Simulation summary

[r2SCAN] NaLiS (#129): volume of the unit cell = 103.9 Å³, number of atoms in the cell = 6
[PBEsol] Ta4Nb4Ru (#139): volume of the unit cell (18 atoms) = 306.8 Å³
[SOGGA] Nb4Ni3 (#191): volume of the unit cell = 99.45 Å³, number of formula units Z = 1
[LDA] ordered TlAl0.5Ga0.5S2 (#121): volume of the unit cell (16 atoms) = 365.4 Å³
[HSE06] Cd4BeSTe4 (#8): volume of the unit cell = 612.0 Å³, number of atoms in the cell = 20
[SevenNet-l3i5 (machine-learned potential)] YTi2Ni9 (#166): volume of the unit cell (hexagonal axes) = 463.5 Å³, number of atoms in the cell = 36
[r2SCAN] FeB-type MnB (Pnma): volume of the unit cell (8 atoms) = 66.72 Å³
[HSE06] Al2Ga2P3As (#42): volume of the unit cell = 673.8 Å³, number of formula units Z = 4
[PBEsol] InAl5N6 (#8): volume of the unit cell (24 atoms) = 269.2 Å³
[r²SCAN+rVV10] SiP (silicon phosphide) (#164): volume of the unit cell (Z = 2) = 82.96 Å³, volume per atom = 20.74 Å³
[HSE06] K2SO4 (potassium sulphate) (#139): volume of the unit cell (14 atoms) = 175.4 Å³, volume per atom = 12.53 Å³
[r2SCAN] WRu40Si39 (#87): volume of the unit cell = 1994 Å³, number of formula units Z = 2
[PET-MAD-S 1.6 (machine-learned potential)] Cu2CdSiSe2Te2 (#5): volume of the unit cell (16 atoms) = 401.7 Å³, volume per atom = 25.11 Å³
[r²SCAN+rVV10] SrGaAlSe4 (P4/nbm): volume of the unit cell (Z = 2) = 370.7 Å³
[rev-vdW-DF2] SnMoSSe3 (#156) (remark: doubtful: it relaxed to a cell whose proportions differ from the given one's by over 8%): volume of the unit cell (6 atoms) = 135.7 Å³
[optB86b-vdW] Ti2IrB2 (#127): volume of the unit cell (10 atoms) = 110.7 Å³
[r2SCAN] Tl2Au2SiS4 (#72): volume of the unit cell (36 atoms) = 888.1 Å³
[r²SCAN+rVV10] ordered MgPb2I5.5Br0.5 (#6): volume of the unit cell (18 atoms) = 699.1 Å³, volume per atom = 38.84 Å³
[r2SCAN] (C6H2O2Cl2)(Br2) (#2): volume of the unit cell (14 atoms) = 260.1 Å³
[LDA] Cu2CdSnSe4 (copper cadmium tin selenide) (#25): volume of the unit cell (Z = 1) = 192.2 Å³
[PBE] In4AlN3Sb2 (#8): volume of the unit cell (20 atoms) = 418.9 Å³, volume per atom = 20.94 Å³
[EAM (force field)] W6PtPd (#123): volume of the unit cell (8 atoms) = 139.0 Å³
[PBEsol] VCrFe4Pt18 (#139) (remark: not the ground state): volume of the unit cell (48 atoms) = 691.0 Å³
[r2SCAN] MgTiAu4 (#123): volume of the unit cell = 103.2 Å³, number of formula units Z = 1
[PET-OMat-S (machine-learned potential)] HfPdAgAl (F-43m): volume of the unit cell = 275.0 Å³, number of atoms in the cell = 16, volume per atom = 17.19 Å³
[r2SCAN] Zr3ReIn (#107): volume of the unit cell = 207.7 Å³, number of formula units Z = 2, volume per atom = 20.77 Å³
[PBEsol] InNbO4 (C2/c): volume of the unit cell = 277.5 Å³, number of formula units Z = 4
[PET-OMAD-S (machine-learned potential)] LiScAl6 (#225): volume of the unit cell = 530.4 Å³, number of atoms in the cell = 32
[r2SCAN] AgBr3 (#166): volume of the unit cell (hexagonal axes) = 376.8 Å³, number of atoms in the cell = 12
[PBE] WC-type tantalum carbide: volume of the unit cell (2 atoms) = 23.25 Å³
[PBEsol] Na2CdThTe4 (P2/m): volume of the unit cell = 249.9 Å³, number of formula units Z = 1
[WC] Fe7InN2 (#123): volume of the unit cell = 106.7 Å³, number of atoms in the cell = 10